We ran PET-MAD-S 1.6 (machine-learned potential) on ordered Zr0.5Hf0.5Si [P2_1/m] and found that its volume of the conventional unit cell (8 atoms) is 138.5 Å³.
We ran GGA-PBEsol on Cr4Ru [I4/m] and found that its unit-cell volume (10 atoms) is 116.3 Å³.
When PtNi3Sn4 [R3m] is calculated with GGA-PBE, the volume of the unit cell (hexagonal axes) is 427.2 Å³, the number of formula units Z is 3 and the volume per atom is 17.80 Å³.
We ran PET-OMat-S (machine-learned potential) on intermetallic Ag6Al [R-3] and found that its volume of the conventional unit cell (hexagonal axes) is 365.6 Å³ and its number of formula units Z is 3.
When MgSn4Se5 (magnesium tin selenide) [R-3m] is calculated with HSE, the unit cell volume (hexagonal axes) is 780.7 Å³ and the number of formula units Z is 3.
When intermetallic Ti3LiAl2 [Cmmm] is calculated with r²SCAN, the unit cell volume (Z = 2) is 193.0 Å³ and the volume per atom is 16.09 Å³.
When Ga7PAs6 [R3m] is calculated with GFN1-xTB (tight binding), the volume of the unit cell (hexagonal axes, 42 atoms) is 999.4 Å³ and the volume per atom is 23.79 Å³.
We ran r²SCAN on intermetallic ZnAl3 [R-3m] and found that its conventional cell volume (hexagonal axes, Z = 3) is 187.3 Å³.
When Ta2Co [I4/mcm] is calculated with r²SCAN, the volume of the unit cell is 183.5 Å³, the number of atoms in the cell is 12 and the volume per atom is 15.29 Å³.
We ran LDA on ordered In0.4Al0.6As0.4Sb0.6 [R3m] and found that its unit cell volume (hexagonal axes, 30 atoms) is 840.7 Å³.
We ran LDA on intermetallic Sr7Mg [P-6m2] and found that its volume of the conventional unit cell (Z = 1) is 342.7 Å³.
When intermetallic Ta3FeRu4 [Pbam] is calculated with r²SCAN, the cell volume (Z = 2) is 240.5 Å³.